Computed values

| formula | symmetry | theory | result |
|---|---|---|---|
| WNb | P4/nmm | MACE-MPA-0 (machine-learned potential) | volume of the conventional unit cell 136.7 Å³; number of atoms in the cell 8; volume per atom 17.08 Å³ |
| SnPbP2 | R3m | r²SCAN+D3(BJ) | unit cell volume (hexagonal axes) 370.3 Å³; number of atoms in the cell 12 |
| SnSi2O6 | C2 | SevenNet-l3i5 (machine-learned potential) | unit cell volume (18 atoms) 265.9 Å³; volume per atom 14.77 Å³ |
| YAgOSe | P4/nmm | MACE-MPA-0 (machine-learned potential) | cell volume (8 atoms) 151.1 Å³ |
| Pd2CoAs | Pnma | PBE | unit-cell volume 233.0 Å³; number of atoms in the cell 16; volume per atom 14.56 Å³ |
| IrLaGe | I41md | r²SCAN+rVV10 | unit-cell volume 269.3 Å³; number of formula units Z 4; volume per atom 22.44 Å³ |
| RuMgLaBaO6 | R3 | r²SCAN | volume of the unit cell (hexagonal axes) 380.1 Å³; number of atoms in the cell 30 |
| alpha-Ga2O3 | - | MACE-MPA-0 (machine-learned potential) | cell volume (hexagonal axes, 30 atoms) 298.8 Å³ |